Calculated properties

- tetragonal lithium niobium oxide Li4NbO4 [I4/m, No. 87]: DFT (PBE) volume of the conventional unit cell 195.5 Å³, number of formula units Z 2, volume per atom 10.86 Å³
- tetragonal strontium zirconium hafnium oxide Sr2ZrHfO6 [P4mm, No. 99]: DFT (PBE) volume of the conventional unit cell (10 atoms) 144.8 Å³, volume per atom 14.48 Å³